With r2SCAN meta-GGA, we obtain for Ca5Pb3 in P63/mcm a volume-normalised absorption cross-section of a small spherical particle in water over 400–700 nm of 19 μm²/μm³ and a volume-normalised absorption cross-section of a small spherical particle in water over 700–1350 nm of 5.8 μm²/μm³.